Within DD-RSH-CAM, the S vacancy in orthorhombic GeS (remark: further charges may be stable) is found to have a trap level Et − Ev (2+/0) of 0.57 eV, a trap depth Ec − Et (2+/0) of 1.08 eV, a trap level Et − Ev (0/-) of 1.09 eV, a trap depth Ec − Et (0/-) of 0.56 eV, a trap level Et − Ev (-/2-) of 1.21 eV and a trap depth Ec − Et (-/2-) of 0.44 eV.

A pair made of a Ta substitutional on Hf and an Y substitutional on Hf in baddeleyite-type HfO₂ was studied in DFT-r2SCAN, where its trap level Et − Ev (0/-) equals 4.07 eV and its trap level Et − Ev (-/2-) equals 4.54 eV.

Within DFT-HSE06, F on O's site in amorphous Si2N2O (mean over sites) (remark: this method failed its lab check in oxides; a learned potential made the glass) is found to have a trap level Et − Ev (+/0) of 3.04 eV and a trap depth Ec − Et (+/0) of 1.64 eV.

A H interstitial defect in Ag1 F6 Sb1 (space group #206) was studied in DD-RSH-CAM, where its trap level Et − Ev (+/-) equals 5.48 eV and its trap depth Ec − Et (+/-) equals 1.86 eV.

Within r²SCAN with HSE06 band edges, Cu vacancy in delafossite LaCuO2 (space group R-3m) (remark: further charges may be stable) is found to have a trap level Et − Ev (0/-) of 0.71 eV and a trap depth Ec − Et (0/-) of 3.16 eV.

A P substitutional on S in RhSnS (rhodium tin sulfide) (space group #14) was studied in DFT-HSE06, where its trap level Et − Ev (0/-) equals 0.00 eV and its trap depth Ec − Et (0/-) equals 0.55 eV.

A Co substitutional on W in a-W₂₅O₇₅ (average over sites) was studied in DFT-HSE06 (remark: this method failed its lab check; a learned potential made the glass), where its trap level Et − Ev (0/4-) equals 2.27 eV and its trap depth Ec − Et (0/4-) equals 1.50 eV.

The Cu vacancy in Bi1 Cu1 O1 Se1 (space group #129) was studied in DFT-HSE06, where its trap level Et − Ev (0/-) equals 0.00 eV and its trap depth Ec − Et (0/-) equals 1.13 eV.

An Ag interstitial in CaAg₂O₄ (calcium silver oxide) (space group #88) was studied in r²SCAN with HSE06 band edges (remark: further charges may be stable), where its trap level Et − Ev (3+/2+) equals 0.54 eV, its trap depth Ec − Et (3+/2+) equals 1.94 eV, its trap level Et − Ev (2+/+) equals 1.30 eV and its trap depth Ec − Et (2+/+) equals 1.18 eV.

Within r²SCAN+rVV10 with HSE06 band edges, the Cs vacancy in CsErCdTe₃ (cesium erbium cadmium telluride) (space group #63) (remark: 4f levels left out) is found to have a trap level Et − Ev (0/-) of 0.05 eV and a trap depth Ec − Et (0/-) of 2.15 eV.

Cl on S's site in Ta2PdS6 (space group C2/m) (site 4i at 0.34 0 0.46) was studied in DFT-HSE06, where its trap level Et − Ev (+/0) equals 0.29 eV and its trap depth Ec − Et (+/0) equals 0.02 eV.

Within DFT-HSE06, Sb on Sn's site in ilmenite-type ZnSnO3 (space group R-3) is found to have a trap level Et − Ev (+/0) of 3.34 eV and a trap depth Ec − Et (+/0) of 0.02 eV.

The O vacancy in AgPtO₂ (silver platinum oxide) (space group #10) (2m site at (0.27, 0, 0.37)) was studied in DD-RSH-CAM, where its trap level Et − Ev (0/-) equals 0.99 eV, its trap depth Ec − Et (0/-) equals 0.99 eV, its trap level Et − Ev (-/2-) equals 1.82 eV and its trap depth Ec − Et (-/2-) equals 0.17 eV.

A Mo substitutional on Ta in Ta₂Ni₃S₈ (tantalum nickel sulfide) (space group #55) was studied in r²SCAN with HSE06 band edges (remark: further charges may be stable), where its trap level Et − Ev (+/0) equals 0.88 eV and its trap depth Ec − Et (+/0) equals 0.21 eV.

Within r²SCAN with HSE06 band edges, interstitial Ti in La2Ti2O7 (space group P21) (remark: further charges may be stable) is found to have a trap level Et − Ev (4+/3+) of 3.59 eV, a trap depth Ec − Et (4+/3+) of 0.89 eV and a trap level Et − Ev (3+/2+) of 3.97 eV.

A pair made of a W substitutional on Hf and the Hf vacancy in ordered Hf₀.₅Zr₀.₅O₂ (space group #7) (modeled as an ordered alloy) was studied in DFT-HSE06 (remark: W_Hf–v_Hf(-4) may not be converged; W_Hf–v_Hf(-5) may not be converged; W_Hf–v_Hf can rearrange into a lower defect; a level of W_Hf–v_Hf may be missing), where its trap level Et − Ev (4-/5-) equals 5.12 eV and its trap depth Ec − Et (4-/5-) equals 0.46 eV.

Within DFT-HSE06, a P substitutional on Si in Cu2 Mg1 S2 Se2 Si1 (space group #42) is found to have a trap level Et − Ev (+/0) of 1.45 eV, a trap depth Ec − Et (+/0) of 0.96 eV, a trap level Et − Ev (0/-) of 1.55 eV and a trap depth Ec − Et (0/-) of 0.85 eV.

Within r²SCAN+rVV10 with HSE06 band edges, N on Ge's site in Ba2GaGeN (space group P21/m) (remark: further charges may be stable) is found to have a trap level Et − Ev (+/0) of 0.37 eV and a trap depth Ec − Et (+/0) of 0.01 eV.

Al on the Y site in huntite-type YAl₃(BO₃)₄ was studied in DD-RSH-CAM, where its trap level Et − Ev (0/-) equals 7.11 eV, its trap depth Ec − Et (0/-) equals 2.53 eV, its trap level Et − Ev (-/2-) equals 7.66 eV and its trap depth Ec − Et (-/2-) equals 1.97 eV.

Within DD-RSH-CAM, the S vacancy in Ag3 Nb1 S2 Se2 (space group #35) is found to have a trap level Et − Ev (0/-) of 2.60 eV and a trap depth Ec − Et (0/-) of 0.38 eV.

Within DFT-HSE06, interstitial H next to interstitial H in monoclinic ZrO2 (space group P21/c) is found to have a trap level Et − Ev (2+/0) of 3.50 eV, a trap depth Ec − Et (2+/0) of 1.71 eV, a trap level Et − Ev (0/2-) of 4.48 eV and a trap depth Ec − Et (0/2-) of 0.73 eV.

Ge on the Zn site in Cd1 Ge2 P4 Zn1 (space group #82) was studied in r²SCAN with HSE06 band edges, where its trap level Et − Ev (2+/+) equals 0.90 eV, its trap depth Ec − Et (2+/+) equals 0.95 eV, its trap level Et − Ev (+/0) equals 1.20 eV and its trap depth Ec − Et (+/0) equals 0.64 eV.

A Cr substitutional on Sc in ordered Sc₀.₁₂₅Al₀.₈₇₅N (space group #8) was studied in DFT-HSE06, where its trap level Et − Ev (2+/+) equals 0.47 eV, its trap depth Ec − Et (2+/+) equals 4.91 eV, its trap level Et − Ev (+/0) equals 2.84 eV, its trap depth Ec − Et (+/0) equals 2.54 eV, its trap level Et − Ev (0/-) equals 3.87 eV and its trap depth Ec − Et (0/-) equals 1.51 eV.

Within r²SCAN with HSE06 band edges, a Mg substitutional on Tb in TbErAg₂Se₄ (terbium erbium silver selenide) (space group #35) (remark: 4f levels left out) is found to have a trap level Et − Ev (0/-) of 0.02 eV and a trap depth Ec − Et (0/-) of 1.80 eV.

Within r²SCAN+rVV10 with HSE06 band edges, a Br interstitial in trigonal Cs₃Bi₂Br₉ is found to have a trap level Et − Ev (0/-) of 1.29 eV and a trap depth Ec − Et (0/-) of 1.84 eV.

Within DFT-HSE06, a pair made of an Al substitutional on Mg and the Mg vacancy in MgO (magnesium oxide) is found to have a trap level Et − Ev (2+/+) of 0.03 eV, a trap depth Ec − Et (2+/+) of 6.51 eV, a trap level Et − Ev (+/0) of 0.46 eV, a trap depth Ec − Et (+/0) of 6.08 eV, a trap level Et − Ev (0/-) of 0.74 eV and a trap depth Ec − Et (0/-) of 5.80 eV.

The Y vacancy in monoclinic YNbO₄ was studied in r²SCAN with HSE06 band edges (remark: further charges may be stable), where its trap level Et − Ev (3+/2+) equals 0.55 eV, its trap depth Ec − Et (3+/2+) equals 4.69 eV, its trap level Et − Ev (2+/+) equals 0.80 eV, its trap depth Ec − Et (2+/+) equals 4.44 eV, its trap level Et − Ev (+/0) equals 1.31 eV and its trap depth Ec − Et (+/0) equals 3.93 eV.

Within DD-RSH-CAM, a Cl substitutional on O in As2 Ca1 O6 (space group #162) (remark: further charges may be stable) is found to have a trap level Et − Ev (+/-) of 6.08 eV and a trap depth Ec − Et (+/-) of 1.59 eV.

Within DFT-HSE06, a F substitutional on Se in ordered SiSe₀.₅S₁.₅ (space group #8) is found to have a trap level Et − Ev (+/0) of 1.37 eV, a trap depth Ec − Et (+/0) of 2.12 eV, a trap level Et − Ev (0/-) of 2.44 eV and a trap depth Ec − Et (0/-) of 1.05 eV.

Al on Zn's site next to N on O's site in wurtzite ZnO (space group P63mc) was studied in DFT-HSE06, where its trap level Et − Ev (+/0) equals 0.61 eV and its trap depth Ec − Et (+/0) equals 1.92 eV.

Within DFT-HSE06, Fe on Hf's site in Hf3SnO8 (space group P2) (site 1c at 0.5 0.5 0) (remark: further charges may be stable) is found to have a trap level Et − Ev (-/2-) of 3.83 eV, a trap depth Ec − Et (-/2-) of 1.68 eV, a trap level Et − Ev (2-/4-) of 5.06 eV and a trap depth Ec − Et (2-/4-) of 0.45 eV.

A pair made of a P substitutional on C and a C interstitial in 4H-SiC was studied in DFT-r2SCAN (remark: P_C–C_i(0) is lower with its parts further apart), where its trap level Et − Ev (+/0) equals 1.63 eV and its trap level Et − Ev (0/-) equals 1.92 eV.